DFT results

crystal	symmetry	method	Ba root mean square displacement (1D RMSD) at 298 K [angstrom]	Zn root mean square displacement (1D RMSD) at 298 K [angstrom]	Sb root mean square displacement (1D RMSD) at 298 K [angstrom]
Ba<sub>2</sub>ZnSb<sub>2</sub>	#72	r2SCAN+rVV10	0.115	0.115	0.107